DFT (r2SCAN) run on Ca2Rh3Al in R-3m finished: CIELAB lightness L* = 82, CIELAB a* (+ red, − green) = -1, b* coordinate in CIELAB colour space = 5, CIELAB chroma = 5